{"compound": "tetragonal YGaO₂S", "space_group": "P4mm", "method": "PBEsol", "static permittivity": 12.1}
{"compound": "monoclinic Ba₃Sr₃Te₂Se₄", "space_group": "C2", "method": "PBEsol", "static permittivity": 14.3}
{"compound": "ZnBeSe2", "space_group": "P-4m2", "method": "r2SCAN", "static permittivity": 8.6}
{"compound": "monoclinic Mg₂TaN₃", "space_group": "C2/c", "method": "PBEsol", "static permittivity": 22.4}
{"compound": "TlFeF3", "space_group": "Cmmm", "method": "r2SCAN+U and HSE06", "static permittivity": 19.4}
{"compound": "orthorhombic Ga₃Al₂P₃S₃", "space_group": "Pmm2", "method": "r2SCAN", "static permittivity": 9.2}
{"compound": "cubic Ba₂FeRuO₆", "space_group": "Fm3̄m", "method": "r2SCAN+U and HSE06", "static permittivity": 50.3}
{"compound": "CsPt2Se3", "space_group": "R-3m", "method": "r2SCAN and r2SCAN+rVV10", "static permittivity": 10.2}
{"compound": "orthorhombic MgLuAlO₄", "space_group": "Imma", "system": "+1% [010] uniaxial strain", "method": "r2SCAN", "static permittivity": 12.4}
{"compound": "hexagonal lithium iodate", "method": "BLYP", "static permittivity": 8.1, "lab value": "static permittivity = 6.6 (for longitudinal-wave transducer element)"}
{"compound": "Zn2(AsO4)(OH)", "space_group": "P-1", "method": "r2SCAN", "static permittivity": 8.4}
{"compound": "tetragonal Cd₃Mg₂SeTe₄", "space_group": "I4̄m2", "system": "pressure: 2 GPa", "method": "r2SCAN", "static permittivity": 8.8}
{"compound": "hexagonal RbY₂InS₄", "space_group": "P6̄m2", "system": "biaxial ε_∥ = +2%, (112̄0) plane", "method": "r2SCAN", "static permittivity": 20.4}
{"compound": "monoclinic Cs₂MoO₂S₂", "space_group": "C2/c", "system": "-3.6% equibiaxial strain in (001), other strain components zero", "method": "r2SCAN", "static permittivity": 5.7}
{"compound": "orthorhombic NaScCl₄", "space_group": "Pbcn", "method": "r2SCAN and r2SCAN+rVV10", "static permittivity": 6.5}
{"compound": "rhombohedral MgCd₅S₆", "space_group": "R3", "method": "r2SCAN", "static permittivity": 8.4}
{"compound": "tetragonal BaAg₂GeS₄", "space_group": "I4̄2m", "method": "r2SCAN", "remark": "has imaginary modes", "static permittivity": 10.6}
{"compound": "rhombohedral iridium(III) fluoride (IrF₃)", "space_group": "R3̄c", "method": "r2SCAN", "static permittivity": 5.8}
{"compound": "Ca5VO6", "space_group": "C2/m", "method": "r2SCAN, with HSE06's ε∞", "static permittivity": 12.6}
{"compound": "tetragonal magnesium wolframate (MgWO₄)", "space_group": "I4₁/a", "method": "PBEsol", "static permittivity": 21.7, "lab value": "MgWO4 (P2/c): static permittivity = 18 (298 K, component eps11, 5-500 kHz)"}
{"compound": "C18H6Ca3O12", "space_group": "R-3", "method": "r2SCAN and r2SCAN+rVV10", "static permittivity": 5.1}
{"compound": "Na4Eu(CN2)3", "space_group": "Im-3m", "method": "PBEsol+U", "static permittivity": 12.7}
{"compound": "monoclinic AlGa₃P₂Sb₂", "space_group": "C2", "system": "-3% equibiaxial strain in (100), other strain components zero", "method": "r2SCAN", "static permittivity": 12.5}
{"compound": "La2Pd2O5", "space_group": "P42/m", "method": "r2SCAN", "static permittivity": 17.6}
{"compound": "monoclinic YCuSe₂", "space_group": "C2/m", "method": "r2SCAN", "static permittivity": 14.3}
{"compound": "NaAg2BiBrCl5", "space_group": "P1", "method": "PBEsol", "static permittivity": 11.8}
{"compound": "rhombohedral Na₃Sc₂AlSb₃H₃", "space_group": "R3", "method": "PBEsol", "remark": "doubtful", "static permittivity": 30.8}
{"compound": "hexagonal lanthanum sesquioxide", "space_group": "P3̄m1", "system": "-1.5% [11̄00] uniaxial strain", "method": "r2SCAN", "static permittivity": 25.8, "lab value": "unstrained La2O3 (P-3m1): static permittivity = 30 (approximate)"}
{"compound": "n = 2 Ruddlesden–Popper Ba₃Hf₂S₇", "method": "r2SCAN and r2SCAN+rVV10", "static permittivity": 36.5}
{"compound": "ZnSiPSb", "space_group": "Cc", "method": "PBEsol", "remark": "doubtful", "static permittivity": 15.8}
{"compound": "MgCd3Te4", "space_group": "Pmm2", "method": "PBEsol", "remark": "doubtful", "static permittivity": 10.6}
{"compound": "tetragonal ZnGaAlTe₄", "space_group": "I4̄", "method": "r2SCAN and r2SCAN+rVV10", "static permittivity": 10.7}